When Pt5AgSi (space group P4/mmm) is calculated with DFT-r2SCAN, the unit-cell volume is 109.4 Å³ and the number of formula units Z is 1. We ran PET-OMat-S (machine-learned potential) on Ge3Sn (space group P-3m1) and found that its unit-cell volume is 216.2 Å³ and its number of formula units Z is 2. We ran MACE-MPA-0 (machine-learned potential) on CoGe (space group Pnma) and found that its volume of the conventional unit cell is 105.9 Å³ and its number of formula units Z is 4. We ran DFT-r2SCAN on BaTeSeS (space group Pmm2) and found that its volume of the unit cell is 121.0 Å³, its number of atoms in the cell is 4 and its volume per atom is 30.24 Å³. When V2SSe3 (space group P3m1) is calculated with PBE+D3(BJ), the volume of the unit cell is 111.1 Å³ and the number of formula units Z is 1. We ran AM05 on Al2TeS (space group P4/mmm) and found that its cell volume (4 atoms) is 84.39 Å³. We ran r2SCAN-L on TiMo2Si2C5 (space group P3m1) and found that its cell volume is 118.6 Å³ and its number of formula units Z is 1. We ran DFT-HSE06 on TaNbTi2C3 (space group R3m) and found that its conventional cell volume (hexagonal axes) is 248.1 Å³ and its number of formula units Z is 3. We ran PBE0 on Ac2Zr3O9 (space group Pmma) and found that its volume of the conventional unit cell is 837.8 Å³ and its number of formula units Z is 4. When MnB (manganese monoboride) (space group I4_1/amd) is calculated with PET-OMat-S (machine-learned potential), the volume of the unit cell (Z = 8) is 133.0 Å³. We ran DFT-r2SCAN on CuTi10N8 (space group P1) and found that its unit cell volume is 199.7 Å³ and its number of atoms in the cell is 19. When 3C-silicon carbide (space group F-43m) is calculated with r2SCAN+D4, the volume of the unit cell is 82.12 Å³ and the number of formula units Z is 4.